Calculated properties

crystal  symmetry  theory  result
Al4As2S3  P-6m2  PET-OMAD-S (machine-learned potential)  cell volume (9 atoms) 175.8 Å³; volume per atom 19.53 Å³
half-Heusler TiPtSn  F-43m  DFT (r2SCAN)  volume of the unit cell 237.5 Å³; number of formula units Z 4
Hf2ZnAl  P4/mmm  DFT (LDA)  unit-cell volume (4 atoms) 68.93 Å³
Ca2ZnO3  P-3m1  rigid-ion Morse (force field)  volume of the unit cell (Z = 1) 72.31 Å³
Ti2S4Br3Cl  P1  DFT (LDA)  volume of the conventional unit cell 215.6 Å³; number of formula units Z 1; volume per atom 21.56 Å³
La4PtO8  Cmmm  DFT (r2SCAN)  cell volume V (26 atoms) 377.0 Å³
ordered Ge0.5Si0.5N  P3m1  MACE-MPA-0+D3(BJ) (machine-learned potential)  volume of the unit cell (4 atoms) 51.67 Å³
Cs6In5AlF18  P-3m1  r2SCAN+rVV10  cell volume 581.4 Å³; number of formula units Z 1
AgSbS  Pnma  DFT (r2SCAN)  unit cell volume (Z = 4) 325.7 Å³; volume per atom 27.14 Å³
VMnCo4Si2  R-3m  DFT (r2SCAN)  unit cell volume (hexagonal axes) 265.7 Å³; number of atoms in the cell 24; volume per atom 11.07 Å³
ordered Zr0.5Hf0.5C  P4/mmm  PET-OMAD-S (machine-learned potential)  cell volume V 49.95 Å³; number of atoms in the cell 4
antiperovskite Lu3InN  Pm-3m  DFT (PBEsol)  unit cell volume 98.50 Å³; number of formula units Z 1; volume per atom 19.70 Å³
MnPd5Si  P4/mmm  DFT (r2SCAN)  volume of the unit cell (7 atoms) 105.3 Å³
C2HgN2  I-42d  r2SCAN+rVV10  volume of the unit cell 784.1 Å³; number of formula units Z 8; volume per atom 19.60 Å³
Ti3Al  P63/mmc  DFT (PBEsol)  conventional cell volume (Z = 2) 128.7 Å³
CrNiAs2  P-3m1  DFT (r2SCAN)  unit-cell volume 61.40 Å³; number of formula units Z 1; volume per atom 15.35 Å³
TiNb3CN3  P4/mmm  DFT (r2SCAN)  volume of the conventional unit cell 84.76 Å³; number of atoms in the cell 8; volume per atom 10.59 Å³
zinc-blende ZnO  -  PBEsol+U  unit cell volume 94.85 Å³; number of formula units Z 4
Sr2Ca4PbSiO2  I4/mmm  DFT (r2SCAN)  cell volume 466.4 Å³; number of atoms in the cell 20
Ga2P2SnO8  P-3  BEEF-vdW  unit-cell volume 204.7 Å³; number of formula units Z 1; volume per atom 15.75 Å³
niobium oxide dibromide  C2  optB86b-vdW  cell volume 366.9 Å³; number of atoms in the cell 16
RhNiAl2  Pmma  SevenNet-l3i5 (machine-learned potential)  unit-cell volume 104.1 Å³; number of atoms in the cell 8; volume per atom 13.01 Å³
Co2NiCl5Br  Cm  rev-vdW-DF2  unit-cell volume (18 atoms) 368.5 Å³
La2SnPbO2  P4mm  hybrid DFT (HSE06)  unit cell volume (6 atoms) 142.5 Å³